DFT results

- Pb3Cd2S5 (C2/m): r2SCAN unit cell volume 483.5 Å³, number of formula units Z 2
- tetragonal Ba6MgCu (I4/mmm): r2SCAN+SOC volume of the conventional unit cell 808.6 Å³, number of atoms in the cell 16
- monoclinic MgHgZn2Se4 (Cm): HSE06 unit cell volume (16 atoms) 407.4 Å³, volume per atom 25.47 Å³
- ZrAl2Ga (P4/mmm): PET-OMAD-S (machine-learned potential) cell volume 66.79 Å³, number of atoms in the cell 4
- orthorhombic Pt2Be (Cmcm): r2SCAN cell volume 153.6 Å³, number of formula units Z 4
- tetragonal LiLa2CuO2S2 (P-4m2): r2SCAN cell volume 136.5 Å³, number of atoms in the cell 8
- tetragonal Rb3TaO8 (I-42m): PBEsol conventional cell volume 395.3 Å³, number of atoms in the cell 24
- cubic KPb2 (Fd-3m): TPSS cell volume V (24 atoms) 868.6 Å³